First-principles data

| formula | space group | functional | result |
|---|---|---|---|
| Ti2NbAlB8 | P6/mmm | r²SCAN | ħω_p (intraband, unscreened) 4.14 eV; unscreened plasma energy (minimum over polarisation directions) 3.56 eV; absorptance averaged over the solar spectrum in the opaque limit 41 %; T_vis of a 10 nm film 19 %; hyperbolic bandwidth 0.00 eV; interband ε_2 averaged over 800–2500 nm 38 |
| ScFe3Ge2 | P6/mmm | r²SCAN | ħω_p (intraband, unscreened) 1.62 eV; unscreened plasma energy (minimum over polarisation directions) 1.44 eV; first (lowest) plasmon energy 17.46 eV; plasmonic quality factor −ε_1/ε_2 at 633 nm 0.04; absorptance averaged over the solar spectrum in the opaque limit 44 %; T_vis of a 10 nm film 24 % |
| Zr3IrPd | Cmcm | r²SCAN | ħω_p (intraband, unscreened) 2.98 eV; unscreened plasma energy (minimum over polarisation directions) 2.80 eV; first (lowest) plasmon energy 12.28 eV; plasmonic quality factor −ε_1/ε_2 at 633 nm 0.36; absorptance averaged over the solar spectrum in the opaque limit 39 %; T_vis of a 10 nm film 25 % |
| Y2BiSb | I41/amd | r2SCAN+rVV10 | ħω_p (intraband, unscreened) 2.21 eV; first (lowest) plasmon energy 14.89 eV; absorptance averaged over the solar spectrum in the opaque limit 59 %; T_vis of a 10 nm film 34 %; hyperbolic bandwidth 0.00 eV; interband ε_2 averaged over 800–2500 nm 8.5 |
| Sr3In2Si2 | Immm | r²SCAN | ħω_p (intraband, unscreened) 2.41 eV; unscreened plasma energy (minimum over polarisation directions) 0.91 eV; first (lowest) plasmon energy 0.69 eV; onset of interband transitions 0.70 eV; photon-energy span of the clear window above the plasmon 0.01 eV; absorptance averaged over the solar spectrum in the opaque limit 58 % |
| YAg8Zn4 | I4/mmm | r²SCAN | ħω_p (intraband, unscreened) 5.88 eV; first (lowest) plasmon energy 7.60 eV; plasmonic quality factor −ε_1/ε_2 at 633 nm 1.6; absorptance averaged over the solar spectrum in the opaque limit 22 %; T_vis of a 10 nm film 35 %; hyperbolic bandwidth 0.00 eV |
| ScTi5Ru6 | Immm | r²SCAN | ħω_p (intraband, unscreened) 4.64 eV; unscreened plasma energy (minimum over polarisation directions) 4.51 eV; first (lowest) plasmon energy 10.93 eV; absorptance averaged over the solar spectrum in the opaque limit 44 %; T_vis of a 10 nm film 11 %; hyperbolic bandwidth 0.00 eV |
| Mg2AgSn | P4/mmm | r²SCAN | ħω_p (intraband, unscreened) 7.43 eV; first (lowest) plasmon energy 12.36 eV; plasmonic quality factor −ε_1/ε_2 at 633 nm 0.29; absorptance averaged over the solar spectrum in the opaque limit 28 %; T_vis of a 10 nm film 15 %; hyperbolic bandwidth 0.00 eV |
| Y2NiIrIn4 | Amm2 | r²SCAN | ħω_p (intraband, unscreened) 3.80 eV; unscreened plasma energy (minimum over polarisation directions) 3.29 eV; first (lowest) plasmon energy 12.76 eV; absorptance averaged over the solar spectrum in the opaque limit 45 %; T_vis of a 10 nm film 26 %; hyperbolic bandwidth 0.00 eV |
| CuSe | P63mc | r²SCAN | ħω_p (intraband, unscreened) 4.95 eV; unscreened plasma energy (minimum over polarisation directions) 4.76 eV; first (lowest) plasmon energy 2.43 eV; photon-energy span of the clear window above the plasmon 0.01 eV; plasmonic quality factor −ε_1/ε_2 at 633 nm 4.1; absorptance averaged over the solar spectrum in the opaque limit 34 % |
| Ho5Ni2Sb | I4/mcm | r²SCAN | ħω_p (intraband, unscreened) 2.14 eV; unscreened plasma energy (minimum over polarisation directions) 2.09 eV; first (lowest) plasmon energy 14.30 eV; plasmonic quality factor −ε_1/ε_2 at 633 nm 0.11; absorptance averaged over the solar spectrum in the opaque limit 44 %; T_vis of a 10 nm film 30 % |
| CaZrP | P4/nmm | r²SCAN | ħω_p (intraband, unscreened) 3.02 eV; unscreened plasma energy (minimum over polarisation directions) 0.73 eV; first (lowest) plasmon energy 15.89 eV; onset of interband transitions 0.54 eV; absorptance averaged over the solar spectrum in the opaque limit 59 %; T_vis of a 10 nm film 47 % |
| HfRu2IrB | P4/mmm | r²SCAN | ħω_p (intraband, unscreened) 3.94 eV; unscreened plasma energy (minimum over polarisation directions) 3.48 eV; first (lowest) plasmon energy 13.94 eV; absorptance averaged over the solar spectrum in the opaque limit 53 %; T_vis of a 10 nm film 26 %; hyperbolic bandwidth 0.00 eV |
| CaPtSn4 | P21/m | r²SCAN | ħω_p (intraband, unscreened) 4.21 eV; unscreened plasma energy (minimum over polarisation directions) 3.57 eV; first (lowest) plasmon energy 13.60 eV; plasmonic quality factor −ε_1/ε_2 at 633 nm 0.49; absorptance averaged over the solar spectrum in the opaque limit 31 %; T_vis of a 10 nm film 20 % |
| BaPdAuGa2 | P4/nmm | r²SCAN | ħω_p (intraband, unscreened) 4.46 eV; unscreened plasma energy (minimum over polarisation directions) 2.86 eV; first (lowest) plasmon energy 11.03 eV; plasmonic quality factor −ε_1/ε_2 at 633 nm 0.84; absorptance averaged over the solar spectrum in the opaque limit 33 %; T_vis of a 10 nm film 34 % |
| ScMg2In | Cmcm | r²SCAN | ħω_p (intraband, unscreened) 3.71 eV; unscreened plasma energy (minimum over polarisation directions) 3.33 eV; first (lowest) plasmon energy 12.22 eV; plasmonic quality factor −ε_1/ε_2 at 633 nm 0.26; absorptance averaged over the solar spectrum in the opaque limit 42 %; T_vis of a 10 nm film 24 % |
| Y6Pt2Te3Se | C2/m | r2SCAN+rVV10 | ħω_p (intraband, unscreened) 1.94 eV; unscreened plasma energy (minimum over polarisation directions) 1.69 eV; first (lowest) plasmon energy 14.92 eV; absorptance averaged over the solar spectrum in the opaque limit 61 %; T_vis of a 10 nm film 54 %; hyperbolic bandwidth 0.00 eV |
| ScCuAu4Al2 | R-3m | r²SCAN | ħω_p (intraband, unscreened) 5.84 eV; unscreened plasma energy (minimum over polarisation directions) 5.47 eV; first (lowest) plasmon energy 11.92 eV; plasmonic quality factor −ε_1/ε_2 at 633 nm 0.76; absorptance averaged over the solar spectrum in the opaque limit 29 %; T_vis of a 10 nm film 32 % |
| TaNb5Sn2 | P-4m2 | r²SCAN | ħω_p (intraband, unscreened) 3.39 eV; absorptance averaged over the solar spectrum in the opaque limit 40 %; T_vis of a 10 nm film 19 %; interband ε_2 averaged over 800–2500 nm 43 |
| NiCoTe4 | P2/m | r2SCAN+rVV10 | ħω_p (intraband, unscreened) 3.98 eV; unscreened plasma energy (minimum over polarisation directions) 2.93 eV; first (lowest) plasmon energy 18.78 eV; plasmonic quality factor −ε_1/ε_2 at 633 nm 0.16; absorptance averaged over the solar spectrum in the opaque limit 42 %; T_vis of a 10 nm film 25 % |
| Y2Au6In | P-3m1 | r²SCAN | ħω_p (intraband, unscreened) 4.75 eV; unscreened plasma energy (minimum over polarisation directions) 4.22 eV; first (lowest) plasmon energy 10.61 eV; plasmonic quality factor −ε_1/ε_2 at 633 nm 0.70; absorptance averaged over the solar spectrum in the opaque limit 30 %; T_vis of a 10 nm film 29 % |
| MgRh2Sb | I4/mmm | r²SCAN | ħω_p (intraband, unscreened) 5.42 eV; unscreened plasma energy (minimum over polarisation directions) 3.86 eV; first (lowest) plasmon energy 16.94 eV; absorptance averaged over the solar spectrum in the opaque limit 45 %; T_vis of a 10 nm film 32 %; hyperbolic bandwidth 0.00 eV |
| Zr6BBi2 | P-62m | r²SCAN | ħω_p (intraband, unscreened) 1.87 eV; unscreened plasma energy (minimum over polarisation directions) 1.16 eV; first (lowest) plasmon energy 16.89 eV; absorptance averaged over the solar spectrum in the opaque limit 47 %; T_vis of a 10 nm film 27 %; hyperbolic bandwidth 0.00 eV |
| Ca2Rh12Si7 | P-3 | r²SCAN | ħω_p (intraband, unscreened) 2.81 eV; unscreened plasma energy (minimum over polarisation directions) 2.57 eV; first (lowest) plasmon energy 18.46 eV; plasmonic quality factor −ε_1/ε_2 at 633 nm 0.15; absorptance averaged over the solar spectrum in the opaque limit 41 %; T_vis of a 10 nm film 24 % |